{"formula": "orthorhombic La2Co2Ga", "sg": "Immm, No. 71", "xc": "r2SCAN+SOC", "orbital moment of Co for c-axis magnetisation [μ_B]": 0.072}
{"formula": "antiperovskite Mn3RhN", "sg": "Pm-3m, No. 221", "xc": "r2SCAN+SOC", "orbital moment per Rh atom (M ∥ a) [μ_B]": 0.012}
{"formula": "Co2Sn3", "sg": "R-3c", "xc": "r2SCAN+SOC", "orbital moment of Co for c-axis magnetisation [μ_B]": 0.047, "orbital moment per Co atom (M ∥ a) [μ_B]": 0.055}
{"formula": "rhombohedral Ta3Nb4Co6", "sg": "R-3m, No. 166", "xc": "r2SCAN+SOC", "Co orbital moment for magnetization along the b axis [μ_B]": 0.067}
{"formula": "cubic SrCaNi4", "sg": "F-43m, No. 216", "xc": "r2SCAN+SOC", "orbital moment per Ni atom (M ∥ a) [μ_B]": 0.018}
{"formula": "tetragonal Ni8Pt", "sg": "I4/mmm, No. 139", "xc": "r2SCAN+SOC", "orbital moment per Pt atom (M ∥ a) [μ_B]": 0.102}
{"formula": "cubic Fe5Co3", "sg": "Im-3m, No. 229", "xc": "r2SCAN+SOC", "orbital moment per Co atom (M ∥ a) [μ_B]": 0.060}
{"formula": "trigonal TlFe2Br6Cl2", "sg": "P-3, No. 147", "xc": "r2SCAN+SOC", "orbital moment of Cl for c-axis magnetisation [μ_B]": 0.001}
{"formula": "hexagonal La2Ru3Al", "sg": "P6_3/mmc, No. 194", "xc": "r2SCAN+SOC", "orbital moment of La for c-axis magnetisation [μ_B]": -0.002}
{"formula": "tetragonal ZrCoPt2", "sg": "P4/mmm, No. 123", "xc": "r2SCAN+SOC", "orbital moment of Co for c-axis magnetisation [μ_B]": 0.047, "orbital moment per Zr atom (M ∥ a) [μ_B]": 0.001}
{"formula": "tetragonal TaNiIr2", "sg": "P4/mmm, No. 123", "xc": "r2SCAN+SOC", "orbital moment of Ta for c-axis magnetisation [μ_B]": -0.004}
{"formula": "hexagonal Mg2V3O8", "sg": "P6_3mc, No. 186", "xc": "r2SCAN+SOC", "orbital moment of V for c-axis magnetisation [μ_B]": -0.011, "orbital moment per V atom (M ∥ a) [μ_B]": -0.022}
{"formula": "CoNiRhIr", "sg": "R3m", "xc": "r2SCAN+SOC", "orbital moment of Co for c-axis magnetisation [μ_B]": 0.089, "orbital moment of Ni for c-axis magnetisation [μ_B]": 0.059, "orbital moment per Ni atom (M ∥ a) [μ_B]": 0.050}
{"formula": "cubic Mg6MnSe8", "sg": "Fm-3m, No. 225", "xc": "r2SCAN+SOC", "orbital moment of Mn for c-axis magnetisation [μ_B]": 0.026, "orbital moment per Mn atom (M ∥ a) [μ_B]": 0.026}
{"formula": "V3NiRu4", "sg": "I4/mmm", "xc": "r2SCAN+SOC", "orbital moment of Ni for c-axis magnetisation [μ_B]": 0.051, "orbital moment of Ru for c-axis magnetisation [μ_B]": 0.004, "orbital moment per Ni atom (M ∥ a) [μ_B]": 0.051, "orbital moment per Ru atom (M ∥ a) [μ_B]": 0.005}
{"formula": "TiTa14Cr", "sg": "Cmmm", "xc": "r2SCAN+SOC", "orbital moment per Cr atom (M ∥ a) [μ_B]": -0.127, "Cr orbital moment for magnetization along the b axis [μ_B]": -0.126}